DFT (LDA) run on CO2 (P42/mnm) finished: unit cell volume (Z = 2) = 48.85 Å³, volume per atom = 8.142 Å³